{"formula": "HfTi2Ni", "sg": "P4/mmm", "xc": "r²SCAN", "volume of the conventional unit cell (4 atoms) [Å³]": 65.32}
{"formula": "Sr2LaAl2Ge4", "sg": "C2/m", "xc": "PBEsol", "volume of the conventional unit cell [Å³]": 416.6, "number of atoms in the cell": 18}